{"compound": "wurtzite HgTe", "space_group": "P63mc", "method": "HSE06", "unit cell volume (4 atoms) [Å³]": 141.9, "volume per atom [Å³]": 35.47}
{"compound": "InAl2P2As", "space_group": "P3m1, #156", "method": "LDA", "unit cell volume (6 atoms) [Å³]": 133.7}
{"compound": "BaIrGeO6", "space_group": "P312, #149", "method": "TM", "unit cell volume (Z = 1) [Å³]": 132.2}
{"compound": "Nb4Ru4CN3", "space_group": "Amm2, #38", "method": "r2SCAN", "unit cell volume (Z = 2) [Å³]": 288.8}
{"compound": "In2Ga5As2Sb5", "space_group": "Cm, #8", "method": "PBEsol", "unit cell volume [Å³]": 794.1, "number of formula units Z": 2}
{"compound": "HfRhCuZn", "space_group": "I-4m2, #119", "method": "r2SCAN", "unit cell volume (8 atoms) [Å³]": 118.4}
{"compound": "Ag2CdSnS2Se2", "space_group": "P1, #1", "method": "r2SCAN", "unit cell volume (24 atoms) [Å³]": 630.0}
{"compound": "hafnium germanate (HfGeO4)", "space_group": "Cmmm, #65", "method": "MACE-MPA-0+D3(BJ) (machine-learned potential)", "unit cell volume [Å³]": 132.3, "number of atoms in the cell": 12}
{"compound": "Hg2Be4S3Se3", "space_group": "P3m1, #156", "method": "PBEsol", "unit cell volume (12 atoms) [Å³]": 227.6}
{"compound": "Cr3Pd", "space_group": "Pm-3n", "method": "HISS", "unit cell volume (Z = 2) [Å³]": 95.27}
{"compound": "hafnium monosulfide (HfS)", "space_group": "P63/mmc, #194", "method": "SevenNet-0 (machine-learned potential)", "unit cell volume (4 atoms) [Å³]": 68.19}
{"compound": "Ni9AlSn2", "space_group": "P4/mmm, #123", "method": "MACE-MPA-0 (machine-learned potential)", "unit cell volume (12 atoms) [Å³]": 148.4}
{"compound": "HfZrRh2P2", "space_group": "R3m, #160", "method": "PET-MAD-S 1.6+D3(BJ) (machine-learned potential)", "unit cell volume (hexagonal axes) [Å³]": 316.9, "number of formula units Z": 3}
{"compound": "VNi5", "space_group": "P-62m, #189", "method": "BEEF-vdW", "unit cell volume (Z = 1) [Å³]": 67.39}
{"compound": "Pb6S5Te", "space_group": "C2/m", "method": "r2SCAN", "unit cell volume (24 atoms) [Å³]": 672.2, "volume per atom [Å³]": 28.01}
{"compound": "ZnB2ZrO6", "space_group": "R-3, #148", "method": "PBE", "unit cell volume (hexagonal axes) [Å³]": 307.8, "number of formula units Z": 3}
{"compound": "CGSe (CuGaSe2)", "space_group": "P3m1, #156", "method": "LDA", "unit cell volume [Å³]": 85.44, "number of formula units Z": 1}
{"compound": "W2VS5Te", "space_group": "P3m1, #156", "method": "r2SCAN+D3(BJ)", "unit cell volume [Å³]": 169.8, "number of atoms in the cell": 9}
{"compound": "Ba2Au3Sn4As", "space_group": "P-4m2, #115", "method": "r2SCAN+SOC", "unit cell volume (10 atoms) [Å³]": 265.1}
{"compound": "C49 HfSi2", "space_group": "Cmcm", "method": "PBEsol", "unit cell volume [Å³]": 190.7, "number of atoms in the cell": 12}
{"compound": "In2Al2PAs3", "space_group": "Cmm2", "method": "PBEsol+D3(BJ)", "unit cell volume [Å³]": 383.5, "number of atoms in the cell": 16}
{"compound": "HgMnSSe", "space_group": "Cm, #8", "method": "PET-OMat-S (machine-learned potential)", "remark": "doubtful", "unit cell volume (Z = 2) [Å³]": 211.0, "volume per atom [Å³]": 26.37}
{"compound": "LiLaTe2", "space_group": "R-3m", "method": "PBEsol", "unit cell volume (hexagonal axes) [Å³]": 363.5, "number of formula units Z": 3, "volume per atom [Å³]": 30.29}
{"compound": "Sr2Ag", "space_group": "I4/mmm", "method": "r2SCAN+D4", "unit cell volume (Z = 2) [Å³]": 223.9}